First-principles data

Task: estimate the rigid-ion Morse (force field) result for ordered Ge0.5Si0.5O2 (space group #119).
Answer: cell volume (12 atoms) 114.9 Å³

Task: estimate the SevenNet-0 (machine-learned potential) result for Pd3Cu2 (space group #123).
Answer: volume of the unit cell 141.2 Å³, number of atoms in the cell 10 and volume per atom 14.12 Å³

Task: estimate the RPBE result for AlNbO4 (space group #115).
Answer: unit cell volume 61.94 Å³ and number of atoms in the cell 6

Task: estimate the r²SCAN result for ordered Sr0.5Ca0.5Au5 (space group #47).
Answer: volume of the conventional unit cell 251.8 Å³ and number of atoms in the cell 12

Task: estimate the MACE-MPA-0+D3(BJ) (machine-learned potential) result for COS (space group R3m).
Answer: conventional cell volume (hexagonal axes) 209.2 Å³ and number of atoms in the cell 9

Q: What does PET-OMAD-S (machine-learned potential) give for rock-salt ZnTe?
A: The conventional cell volume (8 atoms) is 181.4 Å³.

Q: What does HSE06 give for SnSi4 (space group C2/m)?
A: The unit cell volume is 452.4 Å³, the number of atoms in the cell is 20 and the volume per atom is 22.62 Å³.

Task: estimate the PBEsol result for FeIr2 (space group #69).
Answer: unit cell volume 156.4 Å³ and number of formula units Z 4

Q: What does r²SCAN give for MgAl (space group #123)?
A: The unit cell volume (Z = 1) is 37.52 Å³.

Q: What does PBEsol give for TiRu4Al3 (space group Cmcm) (remark: doubtful: it relaxed to a cell whose proportions differ from the given one's by over 8%)?
A: The cell volume V is 430.6 Å³ and the number of formula units Z is 4.

Task: estimate the r²SCAN result for Co7Ir3 (space group #38).
Answer: volume of the conventional unit cell (Z = 2) 241.8 Å³

Q: What does MACE-MPA-0 (machine-learned potential) give for Li2GaAlO4 (space group #12)?
A: The unit cell volume is 139.4 Å³ and the number of formula units Z is 2.

Q: What does r2SCAN+rVV10 give for B2O2S (space group P1)?
A: The unit cell volume (15 atoms) is 234.5 Å³.

Q: What does AM05 give for Ti2FeRuAl4 (space group #115)?
A: The unit cell volume (8 atoms) is 109.5 Å³.

Task: estimate the r2SCAN+rVV10 result for C11H12O4 (space group #2).
Answer: unit cell volume (54 atoms) 468.2 Å³

Task: estimate the r²SCAN result for HfSn3O8 (space group #121).
Answer: unit cell volume (Z = 2) 272.4 Å³